orthorhombic ZrFeAl intermetallic (Amm2, #38) by time-dependent r²SCAN -> energy loss at the strongest EEL peak by time-dependent density functional theory 17.8 eV